DFT results

crystal  space group  theory  remark  net moment per formula unit [μB]
ZrVSb  I4/mmm  PBEsol  -  0.00
Co4B3  C2/c  PBEsol  other calculations of this phase find no net moment  0.92
orthorhombic YF3  Pnma  r²SCAN  -  0.00
EuAgTeF  P4/nmm  PBEsol  another spin order may be lower  7.00
InPdTe4  P-1  r²SCAN+rVV10  -  0.00
D03 AlFe3  -  OFR2  -  6.07
CsFrSe2  P-62m  r²SCAN  -  0.00
Pd8CuCo  Cmmm  PBEsol  another spin order may be lower  3.92